DFT results

crystal & space group & method & Psp [μC cm⁻²] & upper limit of the energy barrier to polarisation reversal [meV per atom] & upper bound on the polar well depth [meV per atom] & upper bound on the theoretical polarization switching field [MV/cm] & total-energy difference E(nonpolar reference) − E(polar) [meV per atom] \\
\hline
ordered Hg0.25Zn0.75S & Pmn21 & DFT-r2SCAN & 61.3 & 166 & 166 & 32.1 & 166 \\